Computed values

Within DFT (r2SCAN), CuVO3 (#15) is found to have a magnetic moment of 0.00 μB per formula unit.
NiCoTe3 (#149) was studied in r2SCAN+rVV10 (remark: the magnetic order is undecided), where its magnetic moment equals 0.14 μB per formula unit.
Sr3CaAs2N (Immm) was studied in r2SCAN+rVV10, where its magnetic moment equals 0.00 μB per formula unit.
Within DFT (r2SCAN), BaIn2Te4 (Cccm) is found to have a magnetic moment of 0.00 μB per formula unit.
UNb3 (#225) was studied in DFT (r2SCAN), where its magnetic moment equals 0.00 μB per formula unit.
Zr2Ta5In (#123) was studied in DFT (r2SCAN), where its magnetic moment equals 0.00 μB per formula unit.
Within r2SCANh, Ag4ZrIr3(SO4)8 (#2) (remark: the magnetic order is undecided) is found to have a magnetic moment of 1.00 μB per formula unit.
Within DFT-PBE, Nb2V2AlB3 (#194) is found to have a magnetic moment of 0.00 μB per formula unit.